Computed values

Calculations on Pb₂VO(SeO₃)₃ (P2₁/c, No. 14) with r²SCAN+U yield an energy above the convex hull of 0.0 meV per atom, a density of 6.01 g cm⁻³ and a formation energy E_f calculated with spin–orbit coupling (SOC) of -1.355 eV per atom.
Calculations on SrRh₄B (P6/mmm, No. 191) with DFT (r2SCAN) yield a color coordinate L* of 83, a CIELAB red-green coordinate a* of -1, a CIELAB b* of 2 and a chroma C* of 2.
With DFT (PBEsol), we obtain for BaTiO3 (Amm2) (+1.5% shear strain between [010] and [001]) a lowest zone-centre optic mode frequency (negative when imaginary) of -72.17 cm⁻¹, a mean electronic dielectric constant ε∞ of 6.061 and a n∞ (orientational average) of 2.462. Experimentally, unstrained BaTiO3 (P4mm) has an electronic permittivity of 5.8 (square of refractive index). Experimentally, unstrained BaTiO3 (orthorhombic, Amm2) has a refractive index of 2.395 (at 589 nm, least principal value).
Calculations on Na₂UO₄ (Pbam, No. 55) (at 300 K) with DFT (r2SCAN) yield a lattice thermal conductivity along the a axis within a single 100 nm grain of 1.7 W m⁻¹ K⁻¹, a lattice thermal conductivity κL of an individual 100 nm crystallite along the b axis of 1.9 W m⁻¹ K⁻¹ and a lattice thermal conductivity along the c axis within a single 100 nm grain of 6.8 W m⁻¹ K⁻¹.